Calculated properties

formula  space group  theory  result
Zn$_{3}$Ga  I4/mmm, tetragonal  PET-OMAD-S (machine-learned potential)  conventional cell volume 118.0 Å³; number of atoms in the cell 8
1T-ZrTe$_{2}$  -  r²SCAN+D3(BJ)  unit-cell volume 92.14 Å³; number of atoms in the cell 3
RuRhAgCu  F$\bar{4}$3m, cubic  MACE-MPA-0 (machine-learned potential)  volume of the unit cell (16 atoms) 235.5 Å³
Mg$_{11}$Hg$_{4}$PdTe$_{16}$  I$\bar{4}$2m, tetragonal  HSEsol  cell volume (Z = 2) 2093 Å³
C7H7NO2Te4  P21/c  r²SCAN+D3(BJ)  cell volume (Z = 4) 1217 Å³; volume per atom 14.49 Å³
KBeCrO$_{3}$  P2$_{1}$/m, monoclinic  r²SCAN+U  conventional cell volume (Z = 2) 143.8 Å³; volume per atom 11.98 Å³
MnCoGa$_{2}$  P$\bar{3}$m1, trigonal  r2SCAN meta-GGA  cell volume V 112.9 Å³; number of formula units Z 2; volume per atom 14.11 Å³
GaAl2N2P  I-4m2  DFT-LDA  unit cell volume 159.7 Å³; number of formula units Z 2
CoTiO$_{3}$  R$\bar{3}$, rhombohedral  rev-vdW-DF2  unit cell volume (hexagonal axes, Z = 6) 304.2 Å³; volume per atom 10.14 Å³
W$_{2}$N$_{3}$  I4/mmm, tetragonal  GGA-PBE  volume of the conventional unit cell 112.2 Å³; number of atoms in the cell 10
NaIF$_{4}$  I4/mcm, tetragonal  r2SCAN meta-GGA  conventional cell volume 376.8 Å³; number of atoms in the cell 24
LaV$_{3}$O$_{6}$  P2$_{1}$2$_{1}$2$_{1}$, orthorhombic  r²SCAN+U  volume of the unit cell (Z = 8) 926.4 Å³